With r2SCAN, we obtain for ScFe4P12 [Im-3] a N_3d(EF) of Sc in states/(eV·Sc atom) of 0.098, a N_3d(EF) of Fe in states/(eV·Fe atom) of 0.72 and a N_3p(EF) of P in states/(eV·P atom) of 0.23.